Simulation summary

hexagonal dicobalt silicide (Co2Si) in P-62m / r2SCAN meta-GGA / unit-cell volume 96.22 Å³ / number of formula units Z 3
laurite (ruthenium(IV) sulfide) / BLYP / unit cell volume (12 atoms) 192.2 Å³
LaMnSbO6 in P312 / r2SCAN meta-GGA / volume of the conventional unit cell 118.8 Å³ / number of formula units Z 1 / volume per atom 13.20 Å³
rhombohedral Fe2Co2Ga in R-3m / DFT (PBEsol) / volume of the conventional unit cell (hexagonal axes) 167.5 Å³ / number of atoms in the cell 15
cubic Sc6In2B in Fm-3m / r2SCAN meta-GGA / volume of the unit cell (Z = 4) 779.8 Å³
Tb16WP15 in Im-3m / DFT (PBEsol) / cell volume 1435 Å³ / number of formula units Z 2
hexagonal LuPtP in P-6m2 / r2SCAN meta-GGA / conventional cell volume 54.47 Å³ / number of formula units Z 1 / volume per atom 18.16 Å³
tetragonal Cs2PtO2 in I4/mmm / r²SCAN+rVV10 / volume of the unit cell 268.6 Å³ / number of formula units Z 2
orthorhombic ordered Sn0.5Si0.5O2 in Cmmm / DFT-LDA / volume of the conventional unit cell (12 atoms) 117.0 Å³
rhombohedral TiSSe in R-3m / HSE06+D3(BJ) / cell volume (hexagonal axes, 18 atoms) 349.0 Å³
orthorhombic Cu2CdGeS2Se2 in Fmm2 / rev-vdW-DF2 / cell volume 706.1 Å³ / number of formula units Z 4
cubic CsRbPtI6 in F-43m / SevenNet-0+D3(BJ) (machine-learned potential) / unit cell volume 1412 Å³ / number of formula units Z 4
monoclinic C14H24Sn2 in C2/m / r²SCAN+D3(BJ)-ATM+SOC / cell volume V (Z = 2) 854.8 Å³
MoGe2 in P6222 / DFT-LDA / unit cell volume (9 atoms) 130.7 Å³ / volume per atom 14.52 Å³
4H-germanium / PET-OMAD-S (machine-learned potential) / conventional cell volume (8 atoms) 182.3 Å³
tetragonal CoNi2Sn6 in I4/mmm / DFT (PBEsol) / cell volume (18 atoms) 350.4 Å³
Sc2GeSiO7 in Cm / DFT (PBEsol) / unit-cell volume (22 atoms) 262.8 Å³
hexagonal WZrC2 in P-6 / r2SCAN meta-GGA / cell volume V (12 atoms) 146.6 Å³
tetragonal Cs2InBi in I41cd / r²SCAN+rVV10 / unit cell volume (64 atoms) 2968 Å³
tetragonal Ta2MnCuPt12 in I4/mmm / DFT (PBEsol) / cell volume (Z = 2) 476.3 Å³ / volume per atom 14.89 Å³
hexagonal LaPt4In4 in P63/mmc / r2SCAN meta-GGA / cell volume (18 atoms) 378.0 Å³
Er2FeSi2 in C2/m / r2SCAN meta-GGA / conventional cell volume 374.2 Å³ / number of formula units Z 4 / volume per atom 18.71 Å³
CuCd2AlTe4 in I-42m / r2SCAN meta-GGA / unit cell volume (Z = 2) 497.8 Å³ / volume per atom 31.11 Å³
Mn2Nb2VO8 in C2/c / PBE+U / unit cell volume (52 atoms) 636.0 Å³
trigonal MgMn2As2 in P-3m1 / r²SCAN+rVV10 / unit cell volume 96.25 Å³ / number of formula units Z 1
double perovskite La2IrFeO6 / PBE+U / unit cell volume (20 atoms) 254.6 Å³ / volume per atom 12.73 Å³
orthorhombic NbW3S8 in Pmm2 / PBE+D3(BJ) / conventional cell volume (12 atoms) 211.8 Å³
triclinic Ba8HgNi7F32 in P1 / r²SCAN+U / cell volume V 719.5 Å³ / number of formula units Z 1
K3RbCl4F4 in Amm2 / HSE06 hybrid DFT / unit-cell volume 567.4 Å³ / number of atoms in the cell 24 / volume per atom 23.64 Å³
monoclinic Ti3Pt2Ga4 in C2/m / r2SCAN meta-GGA / conventional cell volume 279.9 Å³ / number of atoms in the cell 18 / volume per atom 15.55 Å³
trigonal GaAlP2 in P3m1 / PET-OMat-S (machine-learned potential) / cell volume 250.7 Å³ / number of formula units Z 3
tetragonal GeScSbSe4 in I-4m2 / DFT (PBEsol) / volume of the unit cell 338.0 Å³ / number of atoms in the cell 14